Crystal  Symmetry  Functional  Remark  Result
LaSnSbO6  P312  HSE06  -  unit cell volume 128.2 Å³; number of formula units Z 1
Rb5Ca2Y5Se12  Pm  r²SCAN+rVV10  -  unit-cell volume 1422 Å³; number of formula units Z 2; volume per atom 29.62 Å³
LiBe2AlS4  I-42m  r2SCAN  -  cell volume V 267.7 Å³; number of atoms in the cell 16
PtPbO2  Imma, No. 74  r2SCAN  -  cell volume V (16 atoms) 246.7 Å³
Ag8BC3  Pm-3m, No. 221  r2SCAN  -  unit cell volume 175.2 Å³; number of atoms in the cell 12
SiGe2N4  I-42d, No. 122  vdW-DF-cx  -  unit-cell volume (Z = 4) 306.8 Å³
Ge2Si  I4/mmm, No. 139  r2SCAN  -  volume of the unit cell (6 atoms) 113.9 Å³
HgCd5Se6  P31m, No. 157  PET-OMat-S (machine-learned potential)  -  unit cell volume 360.7 Å³; number of formula units Z 1; volume per atom 30.06 Å³
K2TaNbO6  P4/mmm  PET-MAD-S 1.6 (machine-learned potential)  -  cell volume V 127.8 Å³; number of formula units Z 1; volume per atom 12.78 Å³
NiPd  R-3m  PBE  -  unit cell volume (hexagonal axes) 160.0 Å³; number of atoms in the cell 12
HfSi3O8  C2/m, No. 12  PBEsol  -  unit cell volume 213.6 Å³; number of formula units Z 2
NaCl-type SnSe  -  PET-OMat-S (machine-learned potential)  -  unit cell volume (Z = 4) 222.1 Å³
Ba2Ca2GaSn  P-1  PBEsol  -  volume of the unit cell (12 atoms) 426.3 Å³
Mg2LiNaAs2  P4/nmm, No. 129  r²SCAN+rVV10  -  cell volume V 254.2 Å³; number of atoms in the cell 12
NaZnF3  R3c  vdW-DF3-opt2  -  unit cell volume (hexagonal axes) 363.9 Å³; number of formula units Z 6
SrP  P-6m2  PET-OMat-S (machine-learned potential)  -  unit cell volume 115.5 Å³; number of atoms in the cell 4
zinc-blende AlAs  F-43m  LDA  -  cell volume 179.1 Å³; number of formula units Z 4
Mn3Ca7F20  P21/c, No. 14  r²SCAN+U  -  unit cell volume 784.8 Å³; number of formula units Z 2; volume per atom 13.08 Å³
Ga2Si2O7  P21/c, No. 14  r²SCAN+rVV10  -  unit-cell volume 238.3 Å³; number of atoms in the cell 22
EuPtGe3  I4mm  r2SCAN  -  unit cell volume 201.0 Å³; number of formula units Z 2
La4Mg3Sn  R-3m  r2SCAN  -  unit cell volume (hexagonal axes, 24 atoms) 748.8 Å³
C14 Mg2Y  -  r2SCAN  -  conventional cell volume (Z = 4) 312.8 Å³
Ta4C  Pm-3m  PBE  -  unit-cell volume 81.12 Å³; number of formula units Z 1; volume per atom 16.22 Å³
IrRu  P4/mmm, No. 123  r2SCAN  -  cell volume (Z = 1) 27.69 Å³; volume per atom 13.85 Å³
InAsF6  R-3, No. 148  MACE-MPA-0 (machine-learned potential)  doubtful  unit-cell volume (hexagonal axes, Z = 3) 418.3 Å³
Na2HOBr  P21/m, No. 11  PBEsol  -  volume of the conventional unit cell 165.0 Å³; number of atoms in the cell 10; volume per atom 16.50 Å³
Al5MoTi2  Pmmm, No. 47  MACE-MPA-0 (machine-learned potential)  -  volume of the unit cell (Z = 1) 124.5 Å³
VAuCu2Se4  P-42m, No. 111  r2SCAN  -  unit-cell volume 187.0 Å³; number of atoms in the cell 8
Li3MgBiTe  R3m  r²SCAN+rVV10  -  unit-cell volume (hexagonal axes, 18 atoms) 439.0 Å³
Ca3SbBr3  Pm-3m  r2SCAN  -  unit cell volume (7 atoms) 227.1 Å³; volume per atom 32.45 Å³
CdCaLi  Cmcm, No. 63  r2SCAN  -  unit cell volume (Z = 8) 601.7 Å³
Ga3Au2Y3  Cmcm, No. 63  r2SCAN  -  unit cell volume (Z = 4) 685.1 Å³; volume per atom 21.41 Å³